Simulation summary

Q: What does PBEsol give for Au3Si in Pm-3m?
A: The volume of the conventional unit cell is 66.68 Å³ and the number of formula units Z is 1.

Task: estimate the rev-vdW-DF2 result for GaSe₅SCl₃ in No. 8.
Answer: volume of the conventional unit cell 661.2 Å³ and number of atoms in the cell 20

Q: What does r2SCAN give for Zn4SeS3 in P-43m?
A: The volume of the conventional unit cell is 162.7 Å³ and the number of atoms in the cell is 8.

Task: estimate the rMS-RPBEl result for TlAu2Sb in Pm.
Answer: volume of the conventional unit cell (4 atoms) 90.60 Å³

Q: What does r2SCAN+rVV10 give for SnClF₃ in No. 129?
A: The volume of the conventional unit cell is 180.9 Å³ and the number of atoms in the cell is 10.

Task: estimate the r2SCAN+rVV10 result for CsBiP₂S₆ in No. 2.
Answer: volume of the conventional unit cell 537.6 Å³ and number of atoms in the cell 20

Task: estimate the PET-OMat-S+D3(BJ) (machine-learned potential) result for Ga₂TeSe in No. 186.
Answer: volume of the conventional unit cell 218.1 Å³ and number of formula units Z 2

Q: What does r2SCAN+rVV10 give for Tl₂AuTaTe₄ in No. 121?
A: The volume of the conventional unit cell (16 atoms) is 497.0 Å³ and the volume per atom is 31.06 Å³.

Task: estimate the HSE06 result for Ba₂Au₃Ge in No. 25.
Answer: volume of the conventional unit cell (6 atoms) 169.9 Å³ and volume per atom 28.32 Å³

Task: estimate the rVV10 result for skippenite (Bi₂Se₂Te).
Answer: volume of the conventional unit cell (hexagonal axes, 15 atoms) 478.1 Å³

Q: What does PBEsol give for GaAl₂N₂P in No. 8?
A: The volume of the conventional unit cell (Z = 4) is 327.0 Å³.

Task: estimate the r2SCAN+rVV10 result for Mn₅CoNi in No. 160.
Answer: volume of the conventional unit cell (hexagonal axes, Z = 3) 215.8 Å³

Task: estimate the r2SCAN result for Sr₂CuAuP₂ in No. 187.
Answer: volume of the conventional unit cell 132.2 Å³, number of formula units Z 1 and volume per atom 22.04 Å³

Task: estimate the HSE06 result for La₂Bi₂O₄TeSe in No. 6.
Answer: volume of the conventional unit cell (10 atoms) 220.1 Å³

Q: What does HSE06 give for WNi3Mg2 in P4/mmm?
A: The volume of the conventional unit cell is 79.85 Å³ and the number of formula units Z is 1.

Q: What does PET-OMat-S (machine-learned potential) give for MgScBi in No. 129?
A: The volume of the conventional unit cell is 156.8 Å³, the number of atoms in the cell is 6 and the volume per atom is 26.13 Å³.

Task: estimate the r2SCAN result for KBe₄SiAs₂ in No. 123.
Answer: volume of the conventional unit cell (8 atoms) 134.3 Å³

Task: estimate the r2SCAN result for TaMn4Os in F-43m.
Answer: volume of the conventional unit cell 291.4 Å³ and number of formula units Z 4

Task: estimate the HSE06 result for InGa₆N₄As₃ in No. 160.
Answer: volume of the conventional unit cell (hexagonal axes) 693.6 Å³, number of formula units Z 3 and volume per atom 16.52 Å³

Task: estimate the r2SCAN+U+rVV10 result for BiCo2GaO5 in Pca21.
Answer: volume of the conventional unit cell (Z = 4) 465.5 Å³

Task: estimate the r2SCAN+D3(BJ) result for HfPt₂S₂Se₄ in No. 156.
Answer: volume of the conventional unit cell (Z = 1) 196.2 Å³

Task: estimate the r2SCAN+rVV10 result for ZnSnSbAs in R3m.
Answer: volume of the conventional unit cell (hexagonal axes, Z = 3) 337.3 Å³

Q: What does HSE12 give for Ti2NiPd in Cmmm?
A: The volume of the conventional unit cell is 113.7 Å³ and the number of formula units Z is 2.

Q: What does PET-OMat-S (machine-learned potential) give for TaRuN2 in P-6m2?
A: The volume of the conventional unit cell (4 atoms) is 42.71 Å³ and the volume per atom is 10.68 Å³.

Q: What does SevenNet-l3i5 (machine-learned potential) give for YSc₅AlN₇ in No. 160?
A: The volume of the conventional unit cell (hexagonal axes) is 485.0 Å³ and the number of atoms in the cell is 42.

Task: estimate the SevenNet-l3i5 (machine-learned potential) result for TbScGe in I4/mmm.
Answer: volume of the conventional unit cell (12 atoms) 281.8 Å³

Q: What does PET-OMAD-S (machine-learned potential) give for Al7As2Sb5 in R3m?
A: The volume of the conventional unit cell (hexagonal axes) is 1146 Å³ and the number of formula units Z is 3.

Q: What does PET-OMAD-S (machine-learned potential) give for MgB in No. 194?
A: The volume of the conventional unit cell (4 atoms) is 51.07 Å³ and the volume per atom is 12.77 Å³.

Task: estimate the GFN1-xTB (tight binding) result for luzonite-type InGa₃P₄.
Answer: volume of the conventional unit cell (8 atoms) 185.0 Å³ and volume per atom 23.12 Å³

Task: estimate the HSE06 result for Zn₂InPN₄ in No. 31.
Answer: volume of the conventional unit cell 184.2 Å³ and number of atoms in the cell 16

Q: What does MACE-MPA-0 (a learned potential that was trained on PBE), at its own relaxed structure and not DFT's give for C1b MnPtSn?
A: The volume of the conventional unit cell is 245.6 Å³ and the number of atoms in the cell is 12.

Task: estimate the rev-vdW-DF2 result for TaNbS₂Te₂ in No. 156.
Answer: volume of the conventional unit cell 139.0 Å³, number of atoms in the cell 6 and volume per atom 23.16 Å³